Simulation summary

Task: estimate the DFT-r2SCAN result for NiPt₄Cu (P4/mmm).
Answer: lightness (L*) 87, a* value 0.00, CIELAB yellow-blue coordinate b* 4 and C*ab 4

Q: What does DFT-r2SCAN give for ScRhCuSn (F-43m)?
A: The lightness (L*) is 71, the a* value is 8, the CIELAB yellow-blue coordinate b* is 1 and the C*ab is 8.

Task: estimate the DFT-r2SCAN result for ScMgPdGa (F4̄3m).
Answer: lightness (L*) 71, a* value 9, CIELAB yellow-blue coordinate b* 17 and C*ab 19

Q: What does DFT-r2SCAN give for La₂MoC₂ (Pnma)?
A: The lightness (L*) is 70, the a* value is 5, the CIELAB yellow-blue coordinate b* is 2 and the C*ab is 5.

Q: What does DFT-r2SCAN give for LaAu₈Al₄ (I4/mmm)?
A: The lightness (L*) is 85, the a* value is 0.00, the CIELAB yellow-blue coordinate b* is 9 and the C*ab is 9.

Q: What does DFT-r2SCAN give for Ir₄Al (I4/m)?
A: The lightness (L*) is 85, the a* value is 0.00, the CIELAB yellow-blue coordinate b* is -1 and the C*ab is 1.

Task: estimate the DFT-r2SCAN result for CaNiAl (Pbcm).
Answer: lightness (L*) 79, a* value 0.00, CIELAB yellow-blue coordinate b* 4 and C*ab 4

Task: estimate the DFT-r2SCAN result for Sc₃Pd₂PtIn₃ (P6̄2m).
Answer: lightness (L*) 79, a* value 4, CIELAB yellow-blue coordinate b* 10 and C*ab 10

Q: What does DFT-r2SCAN give for TaNbGe (Pnma)?
A: The lightness (L*) is 78, the a* value is 0.00, the CIELAB yellow-blue coordinate b* is 4 and the C*ab is 4.

Q: What does DFT-r2SCAN give for NbCuGa (I4/mmm)?
A: The lightness (L*) is 76, the a* value is 3, the CIELAB yellow-blue coordinate b* is 0.00 and the C*ab is 3.

Q: What does DFT-r2SCAN give for Sc₃Zn₉Al₂ (Immm)?
A: The lightness (L*) is 79, the a* value is 0.00, the CIELAB yellow-blue coordinate b* is 4 and the C*ab is 4.

Task: estimate the DFT-r2SCAN result for Ca3La2Ir2 (C2/m).
Answer: lightness (L*) 72, a* value 1, CIELAB yellow-blue coordinate b* 3 and C*ab 3